Within PBEsol, BaCu3B2 [P6/mmm] is found to have a lowest Γ-point phonon frequency excluding acoustic modes (imaginary reported as negative) of 111.0 cm⁻¹.
Within HISS, ZrRuAl [Cmcm] is found to have a volume per atom of 16.9 Å³ per atom.